Calculated properties

DFT-LDA run on monoclinic Hf₂Zr₃Se₄Te₆ [Cm] finished: near-Fermi-level density of states (DOS, window half-width ≈ 0.4 eV) = 0.285 states/eV per atom
r2SCAN meta-GGA run on KSrNb2O6 [Cmmm], N substituting for O (site 1 of 2), 1 in 18 finished: near-Fermi-level density of states (DOS, window half-width ≈ 0.4 eV) = 0.161 states/eV per atom
DFT-LDA run on trigonal In₃AlGa₂N₃Sb₃ [P31m] finished: near-Fermi-level density of states (DOS, window half-width ≈ 0.4 eV) = 0.208 states/eV per atom
r2SCAN meta-GGA run on orthorhombic Sc₂IrRu₃As₄ [C222] finished: near-Fermi-level density of states (DOS, window half-width ≈ 0.4 eV) = 0.425 states/eV per atom